Simulation summary

- BaSrAuAs (F4̄3m): r2SCAN+rVV10 average partial charge on barium by Bader partitioning 1.27 e, average partial charge on strontium by Bader partitioning 1.42 e, average partial charge on gold by Bader partitioning -1.04 e, average partial charge on arsenic by Bader partitioning -1.65 e
- LaPd9Bi2 (P4/mmm): DFT-r2SCAN average partial charge on lanthanum by Bader partitioning 1.47 e, average partial charge on palladium by Bader partitioning -0.31 e, average partial charge on bismuth by Bader partitioning 0.66 e
- Dy₂Tl (Pmmn): DFT-r2SCAN average partial charge on dysprosium by Bader partitioning 1.07 e, average partial charge on thallium by Bader partitioning -2.13 e
- Y₃RhPt₂In₂Ge (Amm2): DFT-r2SCAN average partial charge on yttrium by Bader partitioning 1.74 e, average partial charge on rhodium by Bader partitioning -1.14 e, average partial charge on platinum by Bader partitioning -1.83 e, average partial charge on indium by Bader partitioning -0.04 e, average partial charge on germanium by Bader partitioning -0.32 e